Simulation summary

Cu$_2$MgSiS$_4$ in Pmn2$_1$ by DFT-r2SCAN → band gap at 300 K in r2SCAN 1.98 eV; vs lab value: band gap = 3.2 eV (orthorhombic)